First-principles data

When an ilmenite cadmium metastannate(112̄0) slab (8.2 Å thick layer) is calculated with revPBE (remark: doubtful: it includes the strain energy of another functional's geometry), the E_surf is 0.90 J/m2. We ran PBE on a tetragonal Ba₇Bi₃O₂(0 0 1) slab in I4/mmm and found that its E_surf is 0.28 J/m2. We ran r2SCAN on the (110) surface of Pt3Cu in Cmmm and found that its E_surf is 1.72 J/m2. We ran r2SCAN on the (101) surface of FeNiSi2 in P21 (no spin) and found that its E_surf is 2.02 J/m2. We ran r2SCAN on a trigonal AgCu₂(112̄0) slab in P3̄m1 (5.4 Å thick layer) and found that its E_surf is 1.29 J/m2. We ran r2SCAN+rVV10 on an orthorhombic RhSbS(1 2 0) slab in Pmn2₁ and found that its E_surf is 1.33 J/m2. When a trigonal Si₂CGe(112̄0) slab in P3m1 (5.2 Å thick layer) is calculated with MACE-MPA-0 (machine-learned potential), the E_surf is 0.83 J/m2. When a (1 1 1)-oriented surface of purple plague (Al₂Au) in Fm3̄m (13.9 Å thick layer) is calculated with EAM (force field), the E_surf is 0.70 J/m2. When a L12 AuPd₃(1 1 1) slab (9.1 Å thick layer) is calculated with PBEsol, the E_surf is 1.54 J/m2. We ran r2SCAN+rVV10 on a rhombohedral TaReO₆(011̄2) slab in R3 (remark: may be polar) and found that its E_surf is 1.06 J/m2. We ran rigid-ion Morse (force field) on a monoclinic SnGeO₄(0 1 0) slab in P2₁/c (9.4 Å thick layer) and found that its E_surf is 2.08 J/m2. We ran r2SCAN on the (101) surface of KNiAs in Pnma and found that its E_surf is 0.32 J/m2. When a monoclinic Nb₄V₂C₃N₃(1 0 0) slab in C2/m (4.6 Å thick layer) is calculated with PBE (remark: doubtful: it includes the strain energy of another functional's geometry), the E_surf is 2.48 J/m2. We ran PBEsol on the (110) surface of Ru in Fm-3m (8.1 Å film) (remark: doubtful: it includes the strain energy of another functional's geometry) and found that its E_surf is 3.19 J/m2. We ran PBE on a tetragonal CsBaRu₄P₄(0 0 1) slab in P4/mmm (alternative termination) and found that its E_surf is 0.51 J/m2. We ran r2SCAN+D3(BJ) on a cubic cadmium monoxide(0 0 1) slab in Fm3̄m (4.7 Å thick layer) (remark: doubtful: it includes the strain energy of another functional's geometry) and found that its E_surf is 0.95 J/m2. As measured, CdO (Fm-3m) has a mean surface energy of 0.5 J/m² (rough surface enthalpy from heat of dissolution of powder, heat of solution calorimetry). We ran r2SCAN+rVV10 on a defect chalcopyrite HgAl₂Se₄(1 1 4) slab and found that its E_surf is 0.67 J/m2. When a tetragonal PaRu₂OsB(1 0 0) slab in P4/mmm is calculated with r2SCAN, the E_surf is 2.69 J/m2. We ran r2SCAN on the (01-12) surface of ferroelectric LiTaO3 in R3c and found that its E_surf is 1.07 J/m2. When the (111) surface of C15 HfW2 in Fd-3m is calculated with r2SCAN, the E_surf is 3.46 J/m2. We ran PBE on a tetragonal LaIr₂Ga₂(0 0 1) slab in P4/nmm and found that its E_surf is 1.35 J/m2. We ran PET-OMAD-S (machine-learned potential) on a cubic AgCdSb(1 1 0) slab in F4̄3m (9.3 Å thick layer) and found that its E_surf is 0.59 J/m2. When a hexagonal ThIr₃Sn₂(0001) slab in P6/mmm is calculated with r2SCAN+rVV10, the E_surf is 0.99 J/m2. We ran r2SCAN+rVV10 on the (01-13) surface of Cd3Br2 in P-3m1 (remark: perhaps lowered by a distortion) and found that its E_surf is 0.10 J/m2.